According to optB86b-vdW, LuIn3 (Pm-3m) has a lowest ω_opt(Γ) (< 0 if imaginary) of 86.97 1/cm.
According to r²SCAN, Be3B3C3N (P63/mmc) has a net magnetization of 0.0 μB per atom.